Simulation summary

With DFT (r2SCAN), we obtain for SrAgAl (space group P21/c) a product of resistivity and electron mean free path along the least favourable axis of 39.3 ×10⁻¹⁶ Ω m². Calculations on the Sr$_{3}$Te$_{2}$Se(10$\bar{1}$0) surface (space group P$\bar{3}$m1) (outermost layer half a layer of SrSe, subsurface SrTe) with r2SCAN+rVV10 yield an energy of occupied surface states above the valence band maximum of 0.23 eV and a directionally averaged tensile surface stress of -0.3 N/m. With DFT (r2SCAN), we obtain for BaNiSi (space group Cmce) a product of resistivity and electron mean free path along the least favourable axis of 50.2 ×10⁻¹⁶ Ω m². With DFT (r2SCAN), we obtain for AgScSi$_{2}$O$_{6}$ (space group C2/c) (temp. 300 K) a median velocity of phonons carrying heat along the best-conducting direction of 2.1 km s⁻¹ and a κ-weighted median phonon lifetime for transport along the most conductive direction of 1.1 ps. With r2SCAN+rVV10, we obtain for CrTeS (space group P3m1) (temp. 300 K) a median mean free path of heat carriers of 33 nm, a median group velocity of heat-carrying phonons of 1.9 km s⁻¹ and a median lifetime of heat-carrying phonons of 13 ps. With hybrid DFT (HSE06), we obtain for K$_{2}$CdBr$_{3}$Cl (space group Immm) a calculated smallest valence-to-conduction band separation at the same k-point of 4.08 eV and a calculated electronic band gap E$_{g}$ with SOC included of 3.77 eV. Calculations on Ca$_{2}$Ru$_{2}$Ge$_{2}$C (space group C2/m) with DFT (r2SCAN) yield an absorptive part ε$_{2}$ of the interband dielectric function averaged from 800 to 2500 nm of 19. With DFT (r2SCAN), we obtain for CaPd$_{2}$Ge$_{2}$ (space group I4/mmm) a reflectance trough wavelength of 440 nm and a reflectivity at the bottom of the spectral dip of 34 %. With hybrid DFT (HSE06), we obtain for RbAuBr$_{2}$Cl$_{2}$ (space group C2/c) a calculated electronic band gap of 2.43 eV. With DFT (r2SCAN), we obtain for Li$_{4}$TaO$_{5}$ (space group I4/m) a net spin moment of 0.10 μ_B/atom. With EAM (force field), we obtain for Ti$_{6}$CuPd (space group Pm$\bar{3}$) a lowest optical-branch frequency at the BZ center (negative for an imaginary mode) of 64.66 cm⁻¹. With DFT (r2SCAN), we obtain for Hf$_{2}$Sn (space group Pnma) a volume per atom of 21.5 A^3/atom. Calculations on BiSb3Te6 (space group Cm) with HSE06+D3(BJ) (remark: doubtful: it includes the strain energy of another functional's geometry) yield a mixing enthalpy with respect to R3m Bi$_{2}$Te$_{3}$ and R3m Sb$_{2}$Te$_{3}$ of 0.868 meV per atom. With DFT (r2SCAN), we obtain for PTO (space group R3m) (using the PbHfO$_{3}$ cell parameters) a mean NN distance of 1.963 angstrom and a ⟨d⟩ from the Ti site to its 6 NNs of 2.108 angstrom. Calculations on Tl$_{2}$MnZr$_{2}$S$_{6}$ (space group C2/m) with r2SCAN+rVV10 yield an EFG tensor eigenvalue V$_{zz}$ for Zr of -0.66 ×10²¹ V/m², an electric field gradient asymmetry η at the zirconium nucleus of 0.82, a magnitude of the Zr quadrupole coupling constant of 2.82 MHz and a highest zero-field quadrupole resonance frequency of the Zr nuclei of 0.768 MHz. With r2SCAN + spin-orbit coupling, we obtain for TlCaGaO$_{4}$ (space group Cmcm) a valence-band spin splitting Δ$_{v}$ of 0.00 meV, an α (VB spin splitting) of 0.00 eV Å, a CB spin splitting of 0.00 meV and a coefficient α of the linear-in-k spin splitting in the conduction band of 0.00 eV Å.